First-principles data

ZnSb2O6 in P42/mnm by DFT-r2SCAN => modulus of rigidity (G) 96 GPa, Young's modulus 249 GPa